Compound & Symmetry & Theory & Result \\
\hline
V2Se8I & I422 & DFT-PBE & unit cell volume 1197 Å³; number of formula units Z 4 \\
Li2V4O11 & C2/m & r2SCAN+U+rVV10 & unit cell volume 1052 Å³; number of formula units Z 4; volume per atom 15.47 Å³ \\